Within GGA-PBEsol, tetragonal LiGaO2 [I41/amd, No. 141] (remark: without LO-TO splitting) is found to have a highest-frequency Γ mode without LO–TO splitting of 573 cm⁻¹. Within r2SCAN+rVV10, tetragonal CuGa3P2S2 [P-4m2, No. 115] (remark: without LO-TO splitting) is found to have a highest-frequency Γ mode without LO–TO splitting of 395 cm⁻¹.